Computed values

ZnAl (R$\bar{3}$m, no. 166) was studied in DFT (r2SCAN), where its unit cell volume (hexagonal axes) equals 363.4 Å³, its number of atoms in the cell equals 24 and its volume per atom equals 15.14 Å³.